Computed values

At the r2SCANh level, triclinic K$_{15}$N$_{16}$O$_{16}$BrF$_{32}$ [P1] shows a net moment of 0.00 μB/formula unit. According to DFT-HSE06, orthorhombic tristrontium aluminate (Sr$_{3}$Al$_{2}$O$_{6}$) [P2$_{1}$2$_{1}$2] has a total magnetic moment of 0.00 μB/formula unit. According to RPBE, C16 Zr$_{2}$Ni has a magnetic moment of 0.00 μB per formula unit. At the DFT-r2SCAN level, Cs2HgSn [P3121] shows a net magnetic moment per f.u. of 0.00 Bohr magnetons. According to r2SCAN+U, cubic Mn$_{3}$VO$_{4}$ [Pm$\bar{3}$m] has a total magnetic moment of 0.00 μB/formula unit. At the DFT-PBEsol level, monoclinic AcPd$_{2}$Ge$_{2}$ [C2/c] shows a total magnetic moment of 0.00 μB/formula unit. According to DFT-PBEsol, tetragonal FeZn [P4/mmm] has a total spin moment of 2.30 μB per formula unit. According to DFT-PBE, monoclinic Pt$_{3}$ZnNi$_{2}$ [C2/m] (remark: another spin order may be lower) has a net moment per formula unit of 1.74 μB.